Simulation summary

formula  symmetry  theory  remark  result
Ga5InAs6  P31m  PET-MAD-S 1.6 (machine-learned potential)  -  cell volume (Z = 1) 284.7 Å³
Ta2Cd2O7  C2/m  SG4  -  unit cell volume 342.7 Å³; number of formula units Z 2
TiCoLa2S5  Pmc2_1  r2SCAN+rVV10  -  unit cell volume 357.5 Å³; number of atoms in the cell 18; volume per atom 19.86 Å³
CuO  P4_2/mmc  DFT-r2SCAN  -  unit-cell volume 43.17 Å³; number of atoms in the cell 4
Nb2Li2Se3O  P3m1  DFT-r2SCAN  -  unit cell volume 127.7 Å³; number of formula units Z 1
Y2Cu2GeSn  P-6m2  SevenNet-l3i5 (machine-learned potential)  -  volume of the unit cell 123.9 Å³; number of formula units Z 1
rock-salt ScN  Fm-3m  MS2  -  unit cell volume (8 atoms) 91.09 Å³; volume per atom 11.39 Å³
KSrNb2O6  P4/mmm  DFT-HSE06  -  conventional cell volume 128.1 Å³; number of atoms in the cell 10
Al3AsSb2  P3m1  PET-OMAD-S (machine-learned potential)  -  unit-cell volume 161.9 Å³; number of atoms in the cell 6
NbAs  R3m  DFT-PBEsol  -  unit-cell volume (hexagonal axes) 207.9 Å³; number of atoms in the cell 12
CdI2-type SiS2  P-3m1  PET-OMAD-S+D3(BJ) (machine-learned potential)  -  unit cell volume (Z = 1) 50.25 Å³; volume per atom 16.75 Å³
Mo4TaSc  F-43m  DFT-PBEsol  -  volume of the unit cell 409.3 Å³; number of atoms in the cell 24; volume per atom 17.06 Å³
Cd2HgZnTe4  Pm  Stillinger-Weber (force field)  -  volume of the conventional unit cell 259.4 Å³; number of formula units Z 1; volume per atom 32.42 Å³
Ba2N2Br  C2/c  DFT-PBEsol  -  conventional cell volume 478.0 Å³; number of formula units Z 4
Cu3Sc4  R-3m  r2SCAN+SOC  -  cell volume (hexagonal axes, 21 atoms) 392.7 Å³
Cu2AgNa3O6  P-1  r2SCAN+rVV10  -  unit cell volume (Z = 1) 139.9 Å³; volume per atom 11.66 Å³
VF3  Pm-3m  MACE-MPA-0 (machine-learned potential)  -  unit cell volume 61.10 Å³; number of atoms in the cell 4
InZn3AgTe5  P1  MACE-MPA-0 (machine-learned potential)  -  cell volume V 637.0 Å³; number of formula units Z 2
Pt9MnY2  I4/mmm  PET-OMat-S (machine-learned potential)  not the ground state  unit cell volume (48 atoms) 805.1 Å³; volume per atom 16.77 Å³
La2PdAu  Pmc21  DFT-r2SCAN  -  cell volume V (8 atoms) 213.0 Å³
MnCdO2  Cm  DFT-PBE  -  volume of the unit cell (24 atoms) 364.4 Å³; volume per atom 15.18 Å³
ScErC4  Pmmm  DFT-PBEsol  -  volume of the conventional unit cell 58.08 Å³; number of formula units Z 1; volume per atom 9.680 Å³
Cu4O3  I41/amd  DFT-r2SCAN  -  unit-cell volume 331.2 Å³; number of formula units Z 4
Sr2CaInO  P4/mmm  LAK  -  cell volume 137.1 Å³; number of atoms in the cell 5; volume per atom 27.41 Å³
Pt5P2  C2/c  DFT-PBE  -  cell volume V (28 atoms) 485.5 Å³; volume per atom 17.34 Å³
Rb4Au7Sn2  R-3m  DFT-PBEsol  -  unit-cell volume (hexagonal axes) 1160 Å³; number of formula units Z 3
PdK2BrCl3  Amm2  DFT-PBEsol  -  unit cell volume (14 atoms) 413.7 Å³; volume per atom 29.55 Å³
GaSr2SbO6  I4/m  HSEsol  -  unit cell volume 237.0 Å³; number of atoms in the cell 20; volume per atom 11.85 Å³
AlV2  I4/mmm  PET-MAD-S 1.6 (machine-learned potential)  -  cell volume V (Z = 2) 84.41 Å³; volume per atom 14.07 Å³
CuGdLiBr5  I-4  r2SCAN+rVV10  -  conventional cell volume (16 atoms) 443.0 Å³
Fe2CaSi2  Fmmm  DFT-PBEsol  -  unit cell volume (Z = 4) 296.8 Å³
V2MoMn  Pmma  PET-OMat-S (machine-learned potential)  -  unit cell volume 105.9 Å³; number of formula units Z 2